{"formula": "NiTi on amorphous SiO2", "xc": "r²SCAN with HSE06 band edges", "remark": "a learned potential made the glass; doubtful", "hole barrier [eV]": 5.369}
{"formula": "In2O3", "sg": "C2/m", "xc": "evGW@r²SCAN", "calculated smallest direct gap [eV]": 2.160, "measured": "In2O3 (bixbyite, Ia-3): band gap = 2.9 eV"}
{"formula": "Li7CuSi2", "sg": "Pnma", "xc": "r2SCAN", "shear modulus [GPa]": 22.3, "Young's modulus [GPa]": 56.0, "Poisson ratio": 0.25, "density [g/cm³]": 1.87, "hydrostatic bulk modulus [GPa]": 37.9, "universal anisotropy index": 1.8}
{"formula": "GeS", "sg": "P2_1/m", "xc": "r²SCAN+SOC", "remark": "The undoped crystal's own electrons and holes change the coefficient by 10 μV/K or more up to 10¹⁹ per cm³ at 600 K and up to 10¹⁹ at 900 K, and the second set's often at heavier doping and lower temperature too. Those values hang on the gap, and on giving electrons and holes the same relaxation time. r2SCAN usually makes a gap too narrow. HSE06 gives these bands a gap of 0.47 eV", "undoped conductivity over relaxation time (best conducting, 300 K) [×10¹⁸ per Ω m s]": 0.019, "undoped conductivity over relaxation time (best conducting, 600 K) [×10¹⁸ per Ω m s]": 0.50, "undoped conductivity over relaxation time (best conducting, 900 K) [×10¹⁸ per Ω m s]": 2.0, "undoped conductivity over relaxation time (second, 300 K) [×10¹⁸ per Ω m s]": 0.019, "undoped conductivity over relaxation time (second, 600 K) [×10¹⁸ per Ω m s]": 0.46, "undoped conductivity over relaxation time (second, 900 K) [×10¹⁸ per Ω m s]": 1.7}
{"formula": "B3AlN3As", "sg": "Pmm2", "xc": "SCAN+rVV10", "density of states within about 0.2 eV of the Fermi level [states/eV per atom]": 0.083}
{"formula": "NdSbO4", "sg": "P2_1/c", "xc": "HSE06", "remark": "4f levels left out", "calculated least direct gap [eV]": 4.18, "calculated band gap with spin-orbit coupling [eV]": 4.15, "calculated least direct gap with spin-orbit coupling [eV]": 4.17}
{"formula": "Tl2MnHf2S6", "sg": "C2/m", "xc": "r²SCAN shifted to the HSE06 gap", "refractive index at long wavelengths": 2.67, "electronic permittivity": 7.15, "refractive index at 589 nm": 2.98, "birefringence at long wavelengths": 0.046, "birefringence at 589 nm": 0.090, "onset of direct absorption at 1 per μm [eV]": 2.35}
{"formula": "Y2ScZn2", "sg": "P4/mbm", "xc": "r2SCAN", "electrons per atom (filled shells, Y 4d)": 2.5, "band centre from the Fermi level (filled shells, Y 4d) [eV]": -1.33, "electrons per atom (filled shells, Sc 3d)": 1.7, "band centre from the Fermi level (filled shells, Sc 3d) [eV]": -0.80, "electrons per atom (filled shells, Zn 3d)": 9.9, "band centre from the Fermi level (filled shells, Zn 3d) [eV]": -7.09}